MgZn$_7$O$_8$ (No. 160) was studied in rigid-ion Morse (force field), where its cell volume V (hexagonal axes, 48 atoms) equals 562.1 Å³.
Within DFT-PBE, Sm$_2$Fe$_2$In (No. 127) is found to have a unit cell volume (10 atoms) of 218.1 Å³ and a volume per atom of 21.81 Å³.
Within DFT (r2SCAN), rock-salt ZrB (Fm-3m) is found to have a volume of the unit cell (Z = 4) of 118.5 Å³ and a volume per atom of 14.81 Å³.
Na2MgUS4 (P2/m) was studied in DFT (r2SCAN), where its volume of the conventional unit cell equals 173.8 Å³, its number of atoms in the cell equals 8 and its volume per atom equals 21.73 Å³.
Within SG4, MoWSi2C4 (P3m1) is found to have a cell volume V of 90.51 Å³ and a number of formula units Z of 1.
LiGaTe2 (P41212) was studied in r2SCAN+D4, where its unit cell volume (Z = 4) equals 493.9 Å³.
Within DFT-PBE, hcp Pd (P63/mmc) is found to have a unit cell volume of 30.74 Å³ and a number of atoms in the cell of 2.
Within r2SCAN+U, Li2CrCl3F (C2/m) is found to have a unit-cell volume (28 atoms) of 506.8 Å³.